Ta8Ga2AlGeC4 (Imm2, no. 44) / PET-OMAD-S (machine-learned potential) / volume of the conventional unit cell (Z = 2): 449.0 Å³
CuAl5Te8 (P-42m, no. 111) / r2SCAN+rVV10 / volume of the conventional unit cell: 421.4 Å³ / number of formula units Z: 1
NH4In4IBr4 (Cm, no. 8) / r2SCAN+rVV10 / cell volume V (28 atoms): 673.4 Å³
La4CuP4O (Cm, no. 8) / r2SCAN+rVV10 / unit cell volume (40 atoms): 936.4 Å³
SmMgPd (P-62m, no. 189) / DFT-r2SCAN / cell volume (9 atoms): 201.1 Å³ / volume per atom: 22.34 Å³
OsAs3 (Im-3) / DFT-r2SCAN / volume of the conventional unit cell (Z = 8): 625.3 Å³ / volume per atom: 19.54 Å³
Li2TaVO6 (R3, no. 146) / PET-MAD-S 1.6 (machine-learned potential) / unit cell volume (hexagonal axes, Z = 3): 297.3 Å³ / volume per atom: 9.910 Å³
Mn3Al2B2 (Cmmm) / revTPSS / volume of the unit cell: 138.6 Å³ / number of atoms in the cell: 14 / volume per atom: 9.900 Å³
Ta3Mn (Cmmm, no. 65) / DFT-r2SCAN / cell volume: 129.8 Å³ / number of formula units Z: 2
RbKGaF5 (Pmmm, no. 47) / PBEsol+D3 / volume of the conventional unit cell: 142.5 Å³ / number of formula units Z: 1
In3P2As (Imm2, no. 44) / GFN1-xTB (tight binding) / unit cell volume: 324.2 Å³ / number of atoms in the cell: 12
La2Hf3NTe2 (I4/mmm, no. 139) / DFT-r2SCAN / volume of the unit cell (Z = 4): 790.4 Å³
Sc2Al (I4/mmm, no. 139) / HISS+SOC / unit cell volume (6 atoms): 128.0 Å³
Hf8Co4Cu3Rh (I4/mmm, no. 139) / DFT-r2SCAN / cell volume (32 atoms): 521.7 Å³ / volume per atom: 16.30 Å³
hexagonal titanium diboride / RPBE / unit cell volume: 26.13 Å³ / number of atoms in the cell: 3
Ti4C (Pm-3m, no. 221) / mBEEF / unit cell volume (5 atoms): 74.61 Å³